{"formula": "Sr2Pd3GeSb4", "sg": "P-4m2, no. 115", "xc": "r²SCAN", "reflectivity at 450 nm [%]": 45, "reflectivity at 550 nm [%]": 44, "reflectivity at 633 nm [%]": 46, "reflectivity at 650 nm [%]": 46}
{"formula": "La2Rh2Ir5", "sg": "R-3m, no. 166", "xc": "r²SCAN", "reflectivity at 450 nm [%]": 59, "reflectivity at 550 nm [%]": 65, "reflectivity at 633 nm [%]": 67, "reflectivity at 650 nm [%]": 67}
{"formula": "ZrNbPt4", "sg": "C2/m", "xc": "r²SCAN", "reflectivity at 450 nm [%]": 52, "reflectivity at 550 nm [%]": 49, "reflectivity at 633 nm [%]": 46, "reflectivity at 650 nm [%]": 46}
{"formula": "MoNiRhPt", "sg": "I-4m2, no. 119", "xc": "r²SCAN", "reflectivity at 450 nm [%]": 74, "reflectivity at 550 nm [%]": 66, "reflectivity at 633 nm [%]": 63, "reflectivity at 650 nm [%]": 63}
{"formula": "PrNi4Cd", "sg": "F-43m", "xc": "r²SCAN", "reflectivity at 450 nm [%]": 46, "reflectivity at 550 nm [%]": 59, "reflectivity at 633 nm [%]": 64, "reflectivity at 650 nm [%]": 64}
{"formula": "ZrZnSi", "sg": "Pnma, no. 62", "xc": "r²SCAN", "reflectivity at 450 nm [%]": 47, "reflectivity at 550 nm [%]": 51, "reflectivity at 633 nm [%]": 53, "reflectivity at 650 nm [%]": 53}
{"formula": "Nb7Ir6", "sg": "R-3m, no. 166", "xc": "r²SCAN", "reflectivity at 450 nm [%]": 58, "reflectivity at 550 nm [%]": 59, "reflectivity at 633 nm [%]": 63, "reflectivity at 650 nm [%]": 62}
{"formula": "Lu2Ni3Si5", "sg": "Ibam, no. 72", "xc": "r²SCAN", "reflectivity at 450 nm [%]": 49, "reflectivity at 550 nm [%]": 48, "reflectivity at 633 nm [%]": 48, "reflectivity at 650 nm [%]": 49}
{"formula": "Tb3CuAl3Ge2", "sg": "P-62m, no. 189", "xc": "r²SCAN", "reflectivity at 450 nm [%]": 56, "reflectivity at 550 nm [%]": 51, "reflectivity at 633 nm [%]": 56, "reflectivity at 650 nm [%]": 56}
{"formula": "Ca3MgPd8", "sg": "R3m", "xc": "r²SCAN", "reflectivity at 450 nm [%]": 51, "reflectivity at 550 nm [%]": 56, "reflectivity at 633 nm [%]": 62, "reflectivity at 650 nm [%]": 63}
{"formula": "VW3Cr2", "sg": "P4/mmm, no. 123", "xc": "r²SCAN", "reflectivity at 450 nm [%]": 57, "reflectivity at 550 nm [%]": 57, "reflectivity at 633 nm [%]": 56, "reflectivity at 650 nm [%]": 56}
{"formula": "Y3InO", "sg": "C2/c", "xc": "r²SCAN", "reflectivity at 450 nm [%]": 47, "reflectivity at 550 nm [%]": 44, "reflectivity at 633 nm [%]": 48, "reflectivity at 650 nm [%]": 49}
{"formula": "BaSr2Zn2Ge2", "sg": "R-3m, no. 166", "xc": "r2SCAN+rVV10", "reflectivity at 450 nm [%]": 43, "reflectivity at 550 nm [%]": 46, "reflectivity at 633 nm [%]": 45, "reflectivity at 650 nm [%]": 45}
{"formula": "Dy2Au2Sn", "sg": "P4_2/mnm, no. 136", "xc": "r²SCAN", "reflectivity at 450 nm [%]": 57, "reflectivity at 550 nm [%]": 61, "reflectivity at 633 nm [%]": 60, "reflectivity at 650 nm [%]": 59}
{"formula": "CuAu3In", "sg": "Pmmn, no. 59", "xc": "r²SCAN", "reflectivity at 450 nm [%]": 58, "reflectivity at 550 nm [%]": 60, "reflectivity at 633 nm [%]": 75, "reflectivity at 650 nm [%]": 77}
{"formula": "Sr4Pd3Cu", "sg": "Pmm2, no. 25", "xc": "r²SCAN", "reflectivity at 450 nm [%]": 42, "reflectivity at 550 nm [%]": 46, "reflectivity at 633 nm [%]": 48, "reflectivity at 650 nm [%]": 47}